Q: What does DD-RSH-CAM give for Mg on Al's site in In7AlP8 in F-43m?
A: The acceptor ionization energy (-1/0) is 0.06 eV and the acceptor level (-1/0) below E_c is 1.68 eV.

Q: What does r2SCAN with HSE06 band edges give for S on F's site in Mg5(BO3)3F in Pnma (remark: further charges may be stable)?
A: The triple donor level (+2/+3) above E_v is 1.15 eV, the triple donor level (+2/+3) below E_c is 6.11 eV, the double donor level (+1/+2) above E_v is 1.65 eV, the double donor level (+1/+2) below E_c is 5.62 eV, the donor level (0/+1) above E_v is 2.29 eV and the donor ionization energy (0/+1) is 4.98 eV.

Q: What does HSE06 hybrid DFT give for the point defect Mg_{Y} in Ba₂YAlSe₅ in P1̄?
A: The transition level (-1/+1) above E_v is 0.61 eV and the transition level (-1/+1) below E_c is 1.92 eV.

Q: What does r2SCAN with HSE06 band edges give for the point defect V_{Ge} in Ca₂Ge in Fm3̄m (remark: further charges may be stable)?
A: The double donor level (+1/+2) above E_v is 0.93 eV, the double donor level (+1/+2) below E_c is 0.10 eV, the donor level (0/+1) above E_v is 1.01 eV and the donor ionization energy (0/+1) is 0.02 eV.

Task: estimate the r2SCAN+rVV10 with HSE06 band edges result for the point defect Al_{Ti} in Ba₃TiS₅ in I4/mcm (remark: further charges may be stable).
Answer: acceptor ionization energy (-1/0) 0.22 eV and acceptor level (-1/0) below E_c 1.98 eV

Task: estimate the r2SCAN meta-GGA result for the Hᵢ-Si_{Hf} associate in o-HfO₂ in Pca2₁.
Answer: transition level (-1/+1) above E_v 2.84 eV

Task: estimate the HSE06 hybrid DFT result for the point defect Zr_{Y} in Y₂ZnS₄ in Pnma (4a site at (0, 0, 0)).
Answer: donor level (0/+1) above E_v 2.42 eV, donor ionization energy (0/+1) 0.96 eV, acceptor ionization energy (-1/0) 3.28 eV and acceptor level (-1/0) below E_c 0.10 eV

Task: estimate the r2SCAN+rVV10 with HSE06 band edges result for the point defect Ti_{Nb} in KCu₂NbSe₄ in Ama2.
Answer: acceptor ionization energy (-1/0) 0.16 eV and acceptor level (-1/0) below E_c 2.05 eV

Task: estimate the HSE06 hybrid DFT result for the point defect La_{Sr} in Sr₂(CN₂)Cl₂ in C2/m.
Answer: transition level (-1/+1) above E_v 4.46 eV and transition level (-1/+1) below E_c 1.00 eV

Q: What does DD-RSH-CAM give for the point defect V_{Sn} in Bi₃InSn₂Se₈ in C2/m (remark: further charges may be stable)?
A: The transition level (-2/+2) above E_v is 0.28 eV and the transition level (-2/+2) below E_c is 0.31 eV.

Q: What does r2SCAN with HSE06 band edges give for interstitial Y in T-YTaO4 in I41/a (remark: further charges may be stable)?
A: The triple donor level (+2/+3) above E_v is 3.98 eV, the triple donor level (+2/+3) below E_c is 2.07 eV, the double donor level (+1/+2) above E_v is 4.24 eV and the double donor level (+1/+2) below E_c is 1.81 eV.

Q: What does r2SCAN+rVV10 with HSE06 band edges give for the point defect O_{Te} in CaTe₂ in Pa3̄?
A: The acceptor ionization energy (-1/0) is 1.28 eV, the acceptor level (-1/0) below E_c is 1.31 eV, the double acceptor level (-2/-1) above E_v is 1.30 eV and the double acceptor level (-2/-1) below E_c is 1.29 eV.

Task: estimate the HSE06 hybrid DFT result for the point defect V_{S} in wurtz-stannite Cu₂HgSiS₄ (2a site at (0, 0.36, 0.09)).
Answer: acceptor ionization energy (-1/0) 1.39 eV and acceptor level (-1/0) below E_c 0.25 eV

Task: estimate the HSE06 hybrid DFT result for the point defect V_{Sn} in In₂SnO₅ in Cmcm.
Answer: donor level (0/+1) above E_v 1.27 eV, donor ionization energy (0/+1) 1.66 eV, acceptor ionization energy (-1/0) 1.46 eV and acceptor level (-1/0) below E_c 1.47 eV

Task: estimate the r2SCAN with HSE06 band edges result for the point defect Hᵢ in Sr₂Al₆O₁₁ in Pnnm.
Answer: transition level (-1/+1) above E_v 3.77 eV and transition level (-1/+1) below E_c 2.17 eV

Q: What does HSE06 hybrid DFT give for the point defect Mo_{As} in Ag₂VO₂(AsO₄) in P1̄?
A: The donor level (0/+1) above E_v is 1.97 eV and the donor ionization energy (0/+1) is 0.94 eV.

Task: estimate the HSE06 hybrid DFT result for interstitial O in Cd3O2S in Cc.
Answer: double donor level (+1/+2) above E_v 0.07 eV, double donor level (+1/+2) below E_c 1.08 eV, donor level (0/+1) above E_v 0.67 eV and donor ionization energy (0/+1) 0.48 eV

Q: What does r2SCAN with HSE06 band edges give for the point defect V_{O} in ZnGaON in Pca2₁ (remark: further charges may be stable)?
A: The transition level (0/+2) above E_v is 1.21 eV and the transition level (0/+2) below E_c is 1.47 eV.

Q: What does r2SCAN meta-GGA give for the point defect Lu_{Hf} in Al₀.₂₅Hf₀.₁₂₅O₀.₆₂₅ glass (averaged over sites) (remark: the same calculation in HSE06 failed its lab check; a learned potential made the glass)?
A: The acceptor ionization energy (-1/0) is 0.28 eV.

Q: What does DD-RSH-CAM give for the point defect Hᵢ in HfOS in P2₁3?
A: The transition level (-1/+1) above E_v is 3.22 eV and the transition level (-1/+1) below E_c is 1.15 eV.

Q: What does r2SCAN+rVV10 with HSE06 band edges give for the point defect V_{F} in WOF₄ in I4?
A: The donor level (0/+1) above E_v is 4.55 eV and the donor ionization energy (0/+1) is 1.73 eV.

Q: What does r2SCAN with HSE06 band edges give for the point defect Hᵢ in MgSiO₃ ilmenite?
A: The transition level (-1/+1) above E_v is 5.89 eV and the transition level (-1/+1) below E_c is 2.25 eV.

Task: estimate the HSE06 hybrid DFT result for the point defect S_{Hg} in Hg₃CdS₄ in I4̄2m (2a site at (0, 0, 0)) (remark: further charges may be stable).
Answer: transition level (+3/+4) above E_v 0.01 eV, transition level (+3/+4) below E_c 0.81 eV, triple donor level (+2/+3) above E_v 0.14 eV, triple donor level (+2/+3) below E_c 0.68 eV, double donor level (+1/+2) above E_v 0.15 eV and double donor level (+1/+2) below E_c 0.67 eV

Task: estimate the HSE06 hybrid DFT result for the point defect V_{B} in Ca₃SbBO₃ in P6₃/mmc.
Answer: triple acceptor level (-3/-2) above E_v 0.97 eV and triple acceptor level (-3/-2) below E_c 1.93 eV

Experiment gives GaN (P63mc) a defect level above the valence band of 0.6 eV (for As, donor-like state, approximate value).
Task: estimate the r2SCAN meta-GGA result for the point defect As_{N} in wurtzite GaN.
Answer: donor level (0/+1) above E_v 0.06 eV

Q: What does HSE06 hybrid DFT give for the point defect Mg_{Ga} in Ag₂GaBO₄ in I4̄ (remark: further charges may be stable)?
A: The acceptor ionization energy (-1/0) is 0.74 eV and the acceptor level (-1/0) below E_c is 1.34 eV.

Task: estimate the DD-RSH-CAM result for the point defect Liᵢ in alpha-MoO₃ in Pnma (remark: further charges may be stable).
Answer: donor level (0/+1) above E_v 3.82 eV and donor ionization energy (0/+1) 0.86 eV

Task: estimate the HSE06 hybrid DFT result for the point defect Mg_{Sc} in wolframite-type ScTaO₄.
Answer: transition level (-1/+1) above E_v 0.93 eV and transition level (-1/+1) below E_c 4.89 eV

Task: estimate the HSE06 hybrid DFT result for the point defect C_{N} in Li₅La₅Si₄N₁₂ in P4̄b2 (4g (0.21, 0.71, 0)).
Answer: donor level (0/+1) above E_v 0.84 eV, donor ionization energy (0/+1) 2.70 eV, acceptor ionization energy (-1/0) 1.38 eV and acceptor level (-1/0) below E_c 2.15 eV

Q: What does HSE06 hybrid DFT give for the point defect V_{S} in Tl₃Cu₃Ta₂S₈ in C2 (on the 4c site with fractional coordinates (0.17, 1.0, 0.93)) (remark: further charges may be stable)?
A: The double donor level (+1/+2) above E_v is 0.51 eV, the double donor level (+1/+2) below E_c is 2.11 eV, the donor level (0/+1) above E_v is 1.11 eV, the donor ionization energy (0/+1) is 1.51 eV, the acceptor ionization energy (-1/0) is 2.38 eV and the acceptor level (-1/0) below E_c is 0.24 eV.

Task: estimate the PBE0 result for the Mg_{Ga}-Fe_{Ga} associate in beta-Ga₂O₃.
Answer: donor level (0/+1) above E_v 1.02 eV and acceptor ionization energy (-1/0) 1.56 eV

Q: What does r2SCAN+rVV10 with HSE06 band edges give for the point defect Hᵢ in AgCuCdGeSe₄ in I4̄?
A: The donor level (0/+1) above E_v is 0.81 eV and the donor ionization energy (0/+1) is 0.01 eV.